DFT results

r2SCAN+rVV10 predicts that hexagonal Ba4I6O (P6_3mc) has an E_form of -2.31 eV atom⁻¹.
PBEsol gives KAgTlAlS4 (I-4) an E_form of -0.62 eV atom⁻¹.
MACE-MPA-0 (machine-learned potential) gives hexagonal MoCu2 intermetallic (P6/mmm) an E_form of 0.25 eV atom⁻¹.
WC predicts that cubic barium strontium iron oxide (BaSrFe2O6) (Fm-3m) (remark: doubtful: it includes the strain energy of another functional's geometry) has an E_form of -2.01 eV atom⁻¹.
r2SCAN+rVV10 gives orthorhombic indium gallium chloride (InGa2Cl7) (Pna2_1) an E_form of -1.35 eV atom⁻¹.
r2SCAN gives La2Ni3Rh (R-3m) an E_form of -0.41 eV atom⁻¹.
r2SCAN gives tetragonal La2Pt3AlSn4 intermetallic (P-4m2) an E_form of -0.89 eV atom⁻¹.
LDA gives orthorhombic PoSZr (Pnma) an E_form of -1.26 eV atom⁻¹.
r2SCAN+rVV10 gives monoclinic thallium praseodymium promethium sulfide (Tl2PrPmS4) (P2/m) an E_form of -1.68 eV atom⁻¹.
r2SCAN predicts that Sc4HfRh5 (P4/mmm) has an E_form of -1.04 eV atom⁻¹.
r2SCAN predicts that orthorhombic VMnNiPt intermetallic (Pmmm) has an E_form of -0.50 eV atom⁻¹.
MACE-MPA-0 (machine-learned potential) gives ScZrRuRh (F-43m) an E_form of -0.80 eV atom⁻¹.
PBEsol predicts that ScRh3B2 (P6/mmm) has an E_form of -0.69 eV atom⁻¹.
r2SCAN gives cubic niobium molybdenum carbide (Nb7MoC8) (Fm-3m) an E_form of -0.54 eV atom⁻¹.
r2SCAN gives La8Ir24Al15Sn (Cmm2) an E_form of -0.90 eV atom⁻¹.
MACE-MPA-0 (machine-learned potential) gives cubic strontium titanium aluminum oxide (Sr2TiAlO6) (Fm-3m) an E_form of -3.03 eV atom⁻¹.
PET-OMAD-S (machine-learned potential) predicts that monoclinic Sr2In3Sn intermetallic (Cm) has an E_form of -0.50 eV atom⁻¹.
RPA@r2SCAN predicts that rhombohedral potassium rhodium sulfide (KRhS2) (R3m) has an E_form of -0.96 eV atom⁻¹.
r2SCAN predicts that orthorhombic Nb12ZnIn3 intermetallic (Pmmm) has an E_form of -0.04 eV atom⁻¹.
SevenNet-0 (machine-learned potential) gives FeAg7 (I4/mmm) an E_form of 0.17 eV atom⁻¹.
r2SCAN+rVV10 gives trigonal BaOTeZn (P3m1) an E_form of -1.86 eV atom⁻¹.
r2SCAN+rVV10 predicts that monoclinic barium magnesium phosphide (BaMgP2) (Cm) has an E_form of -0.98 eV atom⁻¹.
r2SCAN gives CsHgBi (Cmcm) an E_form of -0.35 eV atom⁻¹.
r2SCAN predicts that monoclinic hafnium nickel germanide (Hf4NiGe4) (C2/m) has an E_form of -0.69 eV atom⁻¹.
r2SCAN predicts that tetragonal VAg intermetallic (P4/nmm) has an E_form of 0.24 eV atom⁻¹.
HSE06 predicts that PrAlO3 (R-3c) has an E_form of -3.38 eV atom⁻¹.
MACE-MPA-0 (machine-learned potential) predicts that orthorhombic cobalt palladium boride (CoPdB2) (Amm2) has an E_form of -0.09 eV atom⁻¹.
MACE-MPA-0 (machine-learned potential) gives monoclinic Hf2N2O (C2/m) an E_form of -2.27 eV atom⁻¹.
r2SCAN gives tetragonal ZrGa3 intermetallic (I4/mmm) an E_form of -0.51 eV atom⁻¹.
r2SCAN predicts that GaTaO4 (C2/m) has an E_form of -2.67 eV atom⁻¹.
r2SCAN+D3(BJ) predicts that MoClI3 (P63mc) has an E_form of -0.61 eV atom⁻¹.
r2SCAN predicts that tetragonal Pt12In3Ga intermetallic (P4/mmm) has an E_form of -0.44 eV atom⁻¹.